1. Al3GaO6 in P-1, substitutional Mg on the Ga site (Mg_Ga): HSE (remark: further charges may be stable) zero phonon line (electron capture at charge 0) 4.92 eV, relaxation energy (electron capture at charge 0) 1.44 eV, mean phonon energy (electron capture at charge 0) 72 meV, lower bound on the Huang Rhys factor (electron capture at charge 0) 19.9, classical barrier to nonradiative capture (electron capture at charge 0) 2.10 eV, emission peak if radiative (electron capture at charge 0) 3.48 eV
2. α-AgGaO2 in R-3m, Ga vacancy (V_Ga): r²SCAN with HSE06 band edges zero phonon line (electron capture at charge -2) 0.98 eV